{"compound": "Ni2Si3V", "space_group": "#115", "method": "r²SCAN", "V/N [A^3/atom]": 13}
{"compound": "Ca3LaN6NiTi2", "space_group": "#107", "method": "r²SCAN", "V/N [A^3/atom]": 15}